First-principles data

[r2SCAN meta-GGA] Ba-Ga compound Ba5Ga4 (C2/m): total magnetic moment per atom = 0.07 μB per atom